Simulation summary

compound & space group & system & lab value & method & remark & Sommerfeld constant [mJ/(mol K²)] \\
\hline
monoclinic Ru$_2$Co$_2$Ni$_5$ & C2/m & - & - & PBEsol+DMFT & - & 77.391 \\
tetragonal IrCoGe$_2$ (110) surface & P4/mmm & thickness t = 4.1 Å & - & PBEsol+DMFT & - & 22.808 \\
Rh6NiAl5 & Cmmm & (010) surface, 6.3 Å film & - & PBEsol+DMFT & - & 34.57 \\
orthorhombic VWRhPt & Pmmm & - & - & PBEsol+DMFT & - & 5.980 \\
orthorhombic YNiS$_3$ & Pnma & (001) biaxial strain, ε = -2% & - & PBEsol+DMFT & - & 6.210 \\
orthorhombic Pt$_5$NiGeSi$_2$ & Amm2 & - & - & PBEsol+DMFT & - & 5.265 \\
tetragonal TiPtZn & P4/nmm & - & - & PBEsol+DMFT & - & 4.746 \\
hexagonal TaNb$_2$N$_3$ & P6$_3$mc & - & - & PBEsol+DMFT & - & 3.630 \\
tetragonal Y$_2$ScRh$_3$ & P4/mmm & - & - & PBEsol+DMFT & - & 7.608 \\
rhombohedral TaNiCoCu$_3$ & R3m & - & - & PBEsol+DMFT & - & 14.544 \\
WRu3Al2 & P4/mmm & -2% biaxial strain in the (100) plane & - & PBEsol+DMFT & - & 6.678 \\
cubic Ti$_4$SnTe$_8$ (001) surface & F-43m & thickness t = 16.9 Å & - & PBEsol+DMFT & - & 59.41 \\
orthorhombic Ru$_5$Ni$_5$IrCo & Imm2 & - & - & PBEsol+DMFT & - & 77.39 \\
trigonal Co$_2$SnSi$_2$ & P-3m1 & - & - & PBEsol+DMFT & - & 5.755 \\
CuNiSn & P-62m & on the lattice of PdNiSn & - & PBEsol+DMFT & - & 5.256 \\
orthorhombic YCo & Cmcm & - & - & PBEsol+DMFT & - & 6.370 \\
orthorhombic Sc$_2$TiTe$_4$ & Cmmm & keeping the Sc$_2$HfTe$_4$ lattice & - & PBEsol+DMFT & - & 36.477 \\
FeAl & Imma & - & - & PBEsol+DMFT & - & 24.32 \\
monoclinic TaNbGe$_2$Si$_2$ & C2/m & - & - & PBEsol+DMFT & - & 4.350 \\
hexagonal CuNi$_4$In & P-6m2 & - & - & PBEsol+DMFT & - & 12.186 \\
orthorhombic La$_2$Co$_4$Bi$_3$As & Amm2 & - & - & PBEsol+DMFT & - & 67.14 \\
tetragonal Co$_2$B (dicobalt boride) & I4/mcm & - & Sommerfeld coefficient 13.401 mJ/(mol K²) & PBEsol+DMFT & - & 32.19 \\
CoBiTe & Pmn21 & - & - & PBEsol+DMFT & - & 4.020 \\
La3TiSb5 & P63/mcm & - & - & PBEsol+DMFT & - & 7.740 \\
orthorhombic CaMn$_2$NP & Cmcm & - & - & PBEsol+DMFT & - & 39.650 \\
tetragonal Ru$_2$Al$_3$ & I4/mmm & (110) biaxial strain, ε = -4.5% & - & PBEsol+DMFT & - & 2.885 \\
picotpaulite (Fe$_2$TlS$_3$) & - & - & - & PBEsol+DMFT & - & 10.374 \\
cubic CrAg$_3$S$_4$ & P-43m & - & - & PBEsol+DMFT & - & 52.384 \\
monoclinic GeMoSe$_3$Te & Pm & - & - & PBEsol+DMFT & - & 9.198 \\
tetragonal Ta$_5$Mn$_4$Co & P4/mmm & - & - & PBEsol+DMFT & - & 32.59 \\
cubic CoCu$_7$ & Fm-3m & - & - & PBEsol+DMFT & not the ground state & 37.288 \\
tetragonal Co$_2$Al$_2$SiGe & P4mm & (1,1) superlattice & - & PBEsol+DMFT & - & 8.598 \\